compound, space group, system, method, result
NiSiP2, P-4m2, -0.5% biaxial strain parallel to (001), PBEsol+DMFT, Sommerfeld coefficient γ 4.452 mJ/(mol K²)
Co2AgSn4, R-3m, -, r2SCAN, E_hull 87 meV/atom; E_coh per atom 3.54 eV per atom; density of states at the Fermi level 0.50 per eV per atom; γ_band 8.19 mJ/(mol K²); volumetric mass density 8.50 g/cm3; E_form (SOC) 0.089 eV per atom